When Al2C3Nb4Zr [#166] (partner: Zn(0001)) is calculated with r²SCAN+rVV10, the Wad on Zn(0001) (r²SCAN+rVV10) is 3.61 J/m^2.